First-principles data

When MoWTaAs₃ [R3] is calculated with PET-OMat-S (machine-learned potential), the compression modulus is 184 GPa.
We ran DFT (r2SCAN) on tetradymite-type Bi₂TeSe₂ and found that its compression modulus is 23 GPa.
When InCuPt₂ [P4/mmm] is calculated with DFT (r2SCAN), the compression modulus is 190 GPa.
When Al₁₅HfTb₄ [R3̄m] is calculated with DFT (r2SCAN), the compression modulus is 87 GPa.
When Ga₈Ag₃ [Pm3̄m] is calculated with DFT (r2SCAN), the compression modulus is 67 GPa.
When Sb₂MoO₆ [Aea2] is calculated with PET-OMat-S (machine-learned potential), the compression modulus is 26 GPa.
When CaLuZn [I4mm] is calculated with SevenNet-l3i5 (machine-learned potential), the compression modulus is 33 GPa.
When RhTeBr [C2/m] is calculated with PET-OMat-S+D3(BJ) (machine-learned potential), the compression modulus is 41 GPa.
When Sn₂Mn₄Mg₄SiGe [Imm2] is calculated with PET-OMat-S (machine-learned potential), the compression modulus is 65 GPa.
We ran r2SCAN+U on ramsdellite manganese dioxide [Pnma] and found that its compression modulus is 148 GPa. In experiments on MnO2 (phase not stated), the bulk modulus is 340 GPa (polycrystal, adiabatic, Birch-Murnaghan fit, initial density 4.31 g/cm3, shock-wave Hugoniot).
When ThSbSe [P4/nmm] is calculated with DFT (r2SCAN), the compression modulus is 84 GPa.
When Cu₂TiSi₂ [I4/mmm] is calculated with DFT (r2SCAN), the compression modulus is 151 GPa.